the study of adsorption in HSE06 (starting from r2SCAN+rVV10's structures) gives a (100)-oriented tetragonal Ag₂SnTe₄Zn surface [I-4, tetragonal] a hybrid-DFT (HSE06) adsorption energy for *O of 1.46 eV, a hybrid-DFT (HSE06) adsorption energy for *S of -0.33 eV and an oxygen adsorption energy minus sulfur adsorption energy with the HSE06 hybrid functional of 1.79 eV.